Simulation summary

| Compound | Symmetry | Theory | abs. cross section per particle volume (small sphere in water, 400–700 nm) [μm²/μm³] | abs. cross section per particle volume (small sphere in water, 700–1350 nm) [μm²/μm³] |
|---|---|---|---|---|
| Sc3CoAl3Si2 | P-62m | DFT (r2SCAN) | 11 | 3.7 |